DFT (r2SCAN) gives K3BP2 (P4/mbm) a unit cell volume (12 atoms) of 364.0 Å³.

DFT (r2SCAN) predicts that SrTe3 (P4/mbm) (remark: doubtful: the cell's symmetry or starting geometry may have kept it from a lower structure) has a unit cell volume of 264.6 Å³ and a number of atoms in the cell of 8.

r2SCAN+D3(BJ)-ATM predicts that TaNb3P4 (C2) has a unit cell volume (16 atoms) of 252.1 Å³.

DFT (PBE) predicts that Zn6GaBi (R-3m) has a unit cell volume (hexagonal axes) of 446.6 Å³, a number of atoms in the cell of 24 and a volume per atom of 18.61 Å³.

DFT (r2SCAN) predicts that AlHf4N3 (P-6m2) has a unit cell volume of 109.6 Å³ and a number of formula units Z of 1.

revTPSS predicts that B2 TiRh has a unit cell volume of 29.10 Å³, a number of formula units Z of 1 and a volume per atom of 14.55 Å³.

DFT (PBEsol) predicts that K2GaCoO4 (Pm) has a unit cell volume (8 atoms) of 139.4 Å³.

r2SCAN+D3(BJ)-ATM predicts that YAlO3 (R-3) has a unit cell volume (hexagonal axes, Z = 6) of 335.7 Å³.

DFT (r2SCAN) predicts that PbSnTe2 (P4/mmm) has a unit cell volume of 134.7 Å³ and a number of formula units Z of 1.

optB86b-vdW gives Ba3O(OH)4 (P-3m1) a unit cell volume of 197.4 Å³ and a number of formula units Z of 1.

PBE+D3 gives La5Ge3 (P6_3/mcm) a unit cell volume (Z = 2) of 469.8 Å³ and a volume per atom of 29.36 Å³.

hybrid DFT (HSE06) gives MgSc2Se4 (I-4) a unit cell volume (14 atoms) of 418.0 Å³ and a volume per atom of 29.85 Å³.

vdW-DF2 gives Na3Sr3AsSb2 (P-62m) a unit cell volume (Z = 1) of 289.6 Å³.

DFT (r2SCAN) gives CaBeTi2O6 (Pmc21) a unit cell volume of 205.4 Å³ and a number of atoms in the cell of 20.

DFT (PBE) predicts that LiTmIr2 (Fm-3m) has a unit cell volume (Z = 4) of 260.0 Å³.

hybrid DFT (HSE06) gives B3Al3P2Sb4 (P3m1) a unit cell volume (12 atoms) of 234.7 Å³ and a volume per atom of 19.56 Å³.

DFT (r2SCAN) gives ZrNbSb (I4/mmm) a unit cell volume of 254.4 Å³ and a number of formula units Z of 4.

DFT (PBEsol) gives Nb7Mn (I4/mmm) a unit cell volume (16 atoms) of 264.9 Å³.

PET-MAD-S 1.6 (machine-learned potential) gives CaPt2GaSn (P4/nmm) (remark: doubtful: it relaxed to a cell whose proportions differ from the given one's by over 8%) a unit cell volume (10 atoms) of 209.7 Å³ and a volume per atom of 20.97 Å³.

AM05 gives YBO2Se (Cmc2_1) a unit cell volume (20 atoms) of 384.5 Å³ and a volume per atom of 19.22 Å³.

PET-OMat-S (machine-learned potential) gives Na3LiGe8N12 (Cm) a unit cell volume of 592.1 Å³ and a number of formula units Z of 2.

DFT (PBE) gives chalcopyrite AgInS2 (I-42d) a unit cell volume of 403.6 Å³ and a number of atoms in the cell of 16.

rev-vdW-DF2 gives GeBiSb3Se7 (P3m1) a unit cell volume of 320.7 Å³, a number of formula units Z of 1 and a volume per atom of 26.73 Å³.

DFT-LDA predicts that Hf2N2O (I4/mmm) has a unit cell volume (10 atoms) of 167.0 Å³ and a volume per atom of 16.70 Å³.

DFT (PBEsol) gives Ca2GaSi (Amm2) a unit cell volume of 194.5 Å³ and a number of atoms in the cell of 8.

DFT (r2SCAN) predicts that Ti3BO (Cmcm) has a unit cell volume of 229.4 Å³ and a number of atoms in the cell of 20.

DFT (r2SCAN) predicts that Y2Au3Zn4Ga (P-4m2) has a unit cell volume (10 atoms) of 189.2 Å³.

DFT (PBEsol) gives Ti4AlSiC2 (P-6m2) a unit cell volume (Z = 1) of 104.8 Å³ and a volume per atom of 13.09 Å³.

DFT (r2SCAN) predicts that NdRhSe3 (P2_1/m) has a unit cell volume of 225.7 Å³ and a number of formula units Z of 2.

sX-LDA gives PbSe2 (I4/mcm) a unit cell volume of 310.9 Å³, a number of atoms in the cell of 12 and a volume per atom of 25.91 Å³.

PET-OMat-S (machine-learned potential) predicts that RhIn2 (Fmmm) has a unit cell volume of 525.3 Å³, a number of atoms in the cell of 24 and a volume per atom of 21.89 Å³.

DFT (r2SCAN) gives CsLaTa2O7 (P4/mmm) a unit cell volume (11 atoms) of 173.4 Å³ and a volume per atom of 15.76 Å³.